Calculated properties

With r²SCAN, we obtain for Lu3Be2Si4 in C2/m a real permittivity ε′ at 633 nm of 8.9 and an ε<sub>2</sub> at 633 nm of 23. With r²SCAN, we obtain for LaAuIn in P-62m, hexagonal a real permittivity ε′ at 633 nm of -4.0 and an ε<sub>2</sub> at 633 nm of 26. Calculations on Ta2Te in P4/nmm with r²SCAN+rVV10 yield a real permittivity ε′ at 633 nm of 7.3 and an ε<sub>2</sub> at 633 nm of 24. With r²SCAN, we obtain for Ti3In in Pm-3n a real permittivity ε′ at 633 nm of -6.5 and an ε<sub>2</sub> at 633 nm of 23. Calculations on Pd3Cd in I4/mmm with r²SCAN yield a real permittivity ε′ at 633 nm of -8.0 and an ε<sub>2</sub> at 633 nm of 20. With r²SCAN, we obtain for Mg2GaAl in P4/mmm a real permittivity ε′ at 633 nm of -22 and an ε<sub>2</sub> at 633 nm of 36. With r²SCAN, we obtain for ZrIrIn in P-62m, hexagonal a real permittivity ε′ at 633 nm of 20 and an ε<sub>2</sub> at 633 nm of 22. Calculations on MgZrPtZn in F-43m with r²SCAN yield a real permittivity ε′ at 633 nm of 1.5 and an ε<sub>2</sub> at 633 nm of 16. With r²SCAN, we obtain for Ag2Au4In in I4/mmm a real permittivity ε′ at 633 nm of -19 and an ε<sub>2</sub> at 633 nm of 8.2. With r²SCAN, we obtain for LiRhZnSn in F-43m, cubic a real permittivity ε′ at 633 nm of -0.55 and an ε<sub>2</sub> at 633 nm of 6.7. With r²SCAN, we obtain for Ni<sub>2</sub>CuAuZn<sub>4</sub> in R-3m, rhombohedral a real permittivity ε′ at 633 nm of -5.4 and an ε<sub>2</sub> at 633 nm of 7.8. Calculations on Zr<sub>6</sub>NbPd<sub>5</sub> in Immm, orthorhombic with r²SCAN yield a real permittivity ε′ at 633 nm of -8.2 and an ε<sub>2</sub> at 633 nm of 15. Calculations on SrYZn<sub>2</sub> in P4/mmm, tetragonal with r²SCAN yield a real permittivity ε′ at 633 nm of -2.3 and an ε<sub>2</sub> at 633 nm of 15. Calculations on ScCoAl in P-62m, hexagonal with r²SCAN yield a real permittivity ε′ at 633 nm of 5.6 and an ε<sub>2</sub> at 633 nm of 23. Calculations on SrPd<sub>4</sub>In<sub>2</sub> in I4/mcm, tetragonal with r²SCAN yield a real permittivity ε′ at 633 nm of -6.8 and an ε<sub>2</sub> at 633 nm of 14. Calculations on Ag<sub>5</sub>Au in Cmmm, orthorhombic with r²SCAN yield a real permittivity ε′ at 633 nm of -17 and an ε<sub>2</sub> at 633 nm of 1.7. With r²SCAN, we obtain for Sc<sub>2</sub>Zr<sub>2</sub>Ag in I4/mmm, tetragonal a real permittivity ε′ at 633 nm of -6.8 and an ε<sub>2</sub> at 633 nm of 15. Calculations on Ti<sub>2</sub>PdGe<sub>2</sub> in C2/m, monoclinic with r²SCAN yield a real permittivity ε′ at 633 nm of 1.1 and an ε<sub>2</sub> at 633 nm of 19. With r²SCAN, we obtain for Ag<sub>5</sub>Al<sub>7</sub> in Pm, monoclinic a real permittivity ε′ at 633 nm of -22 and an ε<sub>2</sub> at 633 nm of 23. With r²SCAN, we obtain for CaCu<sub>8</sub>Sn<sub>3</sub> in P3m1, trigonal a real permittivity ε′ at 633 nm of -18 and an ε<sub>2</sub> at 633 nm of 25. Calculations on C<sub>18</sub>H<sub>16</sub>IS<sub>8</sub> in P-1, triclinic with r²SCAN+rVV10 yield a real permittivity ε′ at 633 nm of 5.1 and an ε<sub>2</sub> at 633 nm of 1.3. Calculations on Pd8Al2Sn in C2/m with r²SCAN yield a real permittivity ε′ at 633 nm of -6.9 and an ε<sub>2</sub> at 633 nm of 16. With r²SCAN, we obtain for LaPtCuSn<sub>2</sub> in P4/nmm, tetragonal a real permittivity ε′ at 633 nm of 1.3 and an ε<sub>2</sub> at 633 nm of 17. Calculations on Ca<sub>2</sub>Ni<sub>2</sub>Zn<sub>3</sub> in C2/m, monoclinic with r²SCAN yield a real permittivity ε′ at 633 nm of -6.2 and an ε<sub>2</sub> at 633 nm of 11.